Computed values

Within HSE06, Sb substituting for Ge in Ta2V2GeSi in P4mm (1 in 4) is found to have a DOS within ~0.4 eV of EF of 0.446 states/eV per atom. trigonal Hf1 Pt3 Se5 Te3 in P3m1 was studied in EV93, where its DOS within ~0.4 eV of EF equals 0.289 states/eV per atom. tetragonal In2 Rh1 in I4/mcm was studied in r2SCAN (remark: doubtful), where its DOS within ~0.4 eV of EF equals 0.476 states/eV per atom, its Voigt–Reuss–Hill shear modulus equals 48.23 GPa, its polycrystalline Young's modulus (Hill) equals 125.9 GPa, its c11 equals 144.3 GPa, its c12 equals 82.52 GPa and its c13 equals 76.39 GPa. Tl on the Al site in tetragonal Al2 Ca1 Zn4 in I4/mmm (1 in 8) was studied in HISS, where its DOS within ~0.4 eV of EF equals 0.323 states/eV per atom. Within HSE06, monoclinic Au2 Cu16 Pt3 Zn3 in C2 (far pair) is found to have a DOS within ~0.4 eV of EF of 0.253 states/eV per atom. Ag on the Cu site (7-fold site) in rhombohedral Cu7 Sc3 Zn2 in R-3m (14.3% Ag) was studied in vdW-DF2, where its DOS within ~0.4 eV of EF equals 0.760 states/eV per atom. Within WC, Pd4Ag2AlGa in Pmmm (1 + 1 superlattice) is found to have a DOS within ~0.4 eV of EF of 0.295 states/eV per atom. triclinic Mo4 W1 in P-1 was studied in PBEsol, where its DOS within ~0.4 eV of EF equals 0.628 states/eV per atom and its highest zone-center phonon frequency of the computed cell equals 270.1 1/cm. Within LDA, trigonal C1 N1 Ta2 in P-3m1 is found to have a DOS within ~0.4 eV of EF of 0.349 states/eV per atom. Within optB88-vdW, ZrTaW2C4 in P21/m is found to have a DOS within ~0.4 eV of EF of 0.259 states/eV per atom. hexagonal Ag1 Au1 Mg3 Rh1 Y3 in P-6 was studied in PBEsol, where its DOS within ~0.4 eV of EF equals 0.750 states/eV per atom. orthorhombic Pd6 Pt2 Rh1 in Immm was studied in v2-sregTM, where its DOS within ~0.4 eV of EF equals 1.703 states/eV per atom. NiAgB2F8 in P-3m1 (on the lattice of PdAgB2F8) was studied in r2SCAN, where its DOS within ~0.4 eV of EF equals 0.324 states/eV per atom, its spin polarization near the Fermi level equals -71.67 % and its largest on-site spin moment equals 1.333 μB. monoclinic Ga2 Sb1 Se1 in C2/m was studied in r2SCAN, where its DOS within ~0.4 eV of EF equals 0.345 states/eV per atom. Within PBEsol, neutral antisite Sr on the La sublattice (site 2 of 3) in tetragonal Au4 La3 Sr1 in P4/mmm (32-atom cell) is found to have a DOS within ~0.4 eV of EF of 0.778 states/eV per atom. Within AM05, a neutral Mg vacancy (next to 10 Mg, 1 Si and 1 Zn) in hexagonal Mg14 Si1 Zn1 in P-6m2 (32-atom cell) is found to have a DOS within ~0.4 eV of EF of 0.409 states/eV per atom. Within HSE06, Fe on the Pt site in L12 CrPt₃ in Pm-3m (1 in 24) is found to have a DOS within ~0.4 eV of EF of 0.552 states/eV per atom, a spin polarization near the Fermi level of 20.03 %, a cell spin magnetic moment of 30.66 μB and a largest on-site spin moment of 3.484 μB. Within PBEsol, tetragonal Au1 Ba2 in I4₁/amd is found to have a DOS within ~0.4 eV of EF of 0.870 states/eV per atom. Ga on the Si site (10-fold site) in orthorhombic Si3 Y5 in Fmmm (1 in 12) was studied in optB88-vdW, where its DOS within ~0.4 eV of EF equals 1.100 states/eV per atom. Within LDA, LaLuNi6Cu4 in P6/mmm is found to have a DOS within ~0.4 eV of EF of 0.764 states/eV per atom. Ta5Pt in Cmmm was studied in PBEsol, where its DOS within ~0.4 eV of EF equals 0.817 states/eV per atom. Within r2SCAN+D3(BJ), orthorhombic Br2 I1 Zr1 in Cmcm (remark: doubtful: the cell's symmetry or starting geometry may have kept it from a lower structure) is found to have a DOS within ~0.4 eV of EF of 0.560 states/eV per atom. C on the O site in cubic O1 Zr4 in Pm-3m (1 in 7) was studied in PBEsol, where its DOS within ~0.4 eV of EF equals 0.814 states/eV per atom. Cd substituting for Ag (site 3 of 3) in AgCu in R-3m (6.67% Cd) was studied in PBEsol, where its DOS within ~0.4 eV of EF equals 0.279 states/eV per atom.